First-principles data

Sn2TiSe4Te2 (space group C2/m); r²SCAN+D3(BJ)-ATM+SOC; cell volume V (18 atoms) 484.4 Å³; volume per atom 26.91 Å³
Ga3 In3 Se5 Te1 (space group Cm); PBE+D3(BJ); cell volume V 666.1 Å³; number of formula units Z 2; volume per atom 27.75 Å³